Q: What does r2SCAN+D3(BJ) give for Cs4Cu3AgO4 (Fmm2, No. 42)?
A: The conventional cell volume is 1178 Å³ and the number of formula units Z is 4.

Q: What does HSE06 give for BaSr7Bi16O48 (P-31m, No. 162)?
A: The conventional cell volume is 1160 Å³, the number of formula units Z is 1 and the volume per atom is 16.11 Å³.

Q: What does r²SCAN give for NbCu (P4/mmm, No. 123)?
A: The conventional cell volume is 29.55 Å³, the number of atoms in the cell is 2 and the volume per atom is 14.78 Å³.

Task: estimate the r2SCAN+rVV10 result for MgAgAu14 (P4/mmm, No. 123).
Answer: conventional cell volume (16 atoms) 274.4 Å³ and volume per atom 17.15 Å³

Task: estimate the r²SCAN result for Ta3RuPt2 (Pmma, No. 51).
Answer: conventional cell volume 192.5 Å³ and number of formula units Z 2

Task: estimate the PBEsol result for BaAl2GaSi (I4mm, No. 107).
Answer: conventional cell volume 212.7 Å³ and number of atoms in the cell 10

Q: What does PBEsol give for Ti6ZnSn (P-6m2, No. 187)?
A: The conventional cell volume (Z = 1) is 132.2 Å³.

Task: estimate the PBEsol result for SnGe3Se4 (Cm, No. 8).
Answer: conventional cell volume 365.4 Å³ and number of formula units Z 2

Task: estimate the PET-OMat-S (machine-learned potential) result for Ta5Al (C2/m).
Answer: conventional cell volume 216.2 Å³ and number of atoms in the cell 12

Q: What does LDA give for Hg2Sn (Fm-3m, No. 225)?
A: The conventional cell volume (12 atoms) is 316.2 Å³.

Q: What does HSE06 give for Zn3In3Si2TaO14 (P321, No. 150)?
A: The conventional cell volume is 282.9 Å³, the number of formula units Z is 1 and the volume per atom is 12.30 Å³.

Task: estimate the r²SCAN result for K2Pb2O3 (I213).
Answer: conventional cell volume 603.4 Å³, number of formula units Z 4 and volume per atom 21.55 Å³

Task: estimate the r2SCAN+rVV10 result for orthorhombic antiperovskite Ca3AsN.
Answer: conventional cell volume (Z = 4) 422.4 Å³

Q: What does r2SCAN+D3(BJ)-ATM give for ordered W0.5Mo0.5Se2 (Pmmn, No. 59)?
A: The conventional cell volume is 249.5 Å³ and the number of atoms in the cell is 12.

Task: estimate the TM result for A15 V3Sn.
Answer: conventional cell volume 119.4 Å³ and number of formula units Z 2

Task: estimate the PBEsol result for Pb2AlNbO6 (Fm-3m, No. 225).
Answer: conventional cell volume 478.5 Å³ and number of formula units Z 4